{"formula": "monoclinic Sr2Ru3O8", "sg": "C2/m, monoclinic", "xc": "DFT-r2SCAN", "largest sphere-integrated spin magnetic moment [Bohr magnetons]": 1.05}
{"formula": "tetragonal La2ZnGa", "sg": "P4/mmm, tetragonal", "xc": "DFT-r2SCAN", "E_f [eV per atom]": -0.5}